* B2 Ba1 Mn1 O6 in R-3, at 600 K: r2SCAN+U phonon frequency below which 50% of the heat is carried for a grain size of 100 nm 87 1/cm, phonon frequency below which 90% of the heat is carried for a grain size of 100 nm 374 1/cm
* SrAl12O19 in P63mc: r2SCAN hole effective mass in the ab plane 1.2 mₑ
* Ge1 Mg2 Ni1 in P6_3/mmc: r2SCAN 450 nm reflectance 52 %, 550 nm reflectance 52 %, 633 nm reflectance 52 %, 650 nm reflectance 50 %
* ordered PdGe0.5Si0.5 in P4mm: PET-MAD-S 1.6 (machine-learned potential) lowest q = 0 optical phonon frequency ν_opt (minus sign if imaginary) 86.19 1/cm
* Mg2 Sb1 Sc1 in P4/mmm: r2SCAN interband ε_2 at 0.5 eV 85, interband ε_2 at 0.75 eV 29, interband ε_2 at 1 eV 20, interband ε_2 at 1.25 eV 15, interband ε_2 at 1.5 eV 11, interband ε_2 at 2 eV 13
* niobium(V) fluoride in Pnma: r2SCAN+rVV10 ΔH_f -3.3 eV per atom [measured: NbF5 (C2/m): formation enthalpy = -1813.8 kJ/mol (298 K)]
* LaScRuGe2 in I-4m2: r2SCAN interband ε_2 at 0.5 eV 22, interband ε_2 at 0.75 eV 19, interband ε_2 at 1 eV 23, interband ε_2 at 1.25 eV 21, interband ε_2 at 1.5 eV 17, interband ε_2 at 2 eV 20
* strontium carbodiimide in I4/mcm: r2SCANh ΔH_f -0.9 eV per atom [measured: SrCN2 (phase not stated): formation enthalpy = -72.5 kcal/mol (298 K)]
* Au1 Ni3 Sc4 in R-3m: r2SCAN Sc 3d partial density of states at the Fermi level per eV per Sc atom 0.56, Ni 3d partial density of states at the Fermi level per eV per Ni atom 0.45, Au 5d partial density of states at the Fermi level per eV per Au atom 0.080
* C1 Fe1 Ge1 Mn2 in C2/m: r2SCAN density of electronic states at ε_F 0.38 per eV per atom
* Pd9 Ti1 Y2 in P4/mmm: r2SCAN ratio of absorption cross-section to particle volume for a small sphere suspended in water at wavelengths of 400 to 700 nm 9.3 μm²/μm³, ratio of absorption cross-section to particle volume for a small sphere suspended in water at wavelengths of 700 to 1350 nm 2.8 μm²/μm³
* MoPt2-type WPt2, at 300 K: r2SCAN cubic force at classical thermal amplitudes (% of harmonic) 14, % of heat-carrying phonon scattering from 4ph processes 17, tunnelling contribution as a percentage of thermal conductivity 0.00
* ordered Mg0.5Zn0.5Se in Pmc2_1, point defect Li_Zn: r2SCAN+rVV10 with HSE06 band edges (remark: further charges may be stable) photoluminescence linewidth at 300 K for recombination of a conduction-band electron with the defect in charge state 0 0.38 eV
* Er1 Hf1 Mo6 O24 Rb5 in R-3c: r2SCAN (remark: 4f levels left out) calculated smallest valence-to-conduction band separation at the same k-point 4.27 eV
* ordered Sr0.5Ca0.5Ag5 in Pmmm: r2SCAN 450 nm reflectance 76 %, 550 nm reflectance 83 %, 633 nm reflectance 85 %, 650 nm reflectance 85 %
* B1 C8 Cs1 (0001) surface in P6_3/mmc: r2SCAN surface energy per unit area 0.2 J/m²